First-principles data

1. hexagonal calcium copper arsenide CaCuAs in #187: DFT (PBEsol) unit cell volume 58.96 Å³, number of formula units Z 1
2. rhombohedral holmium tin iodide Ho2SnI2 in #166: r2SCAN+rVV10 unit-cell volume (hexagonal axes) 513.9 Å³, number of formula units Z 3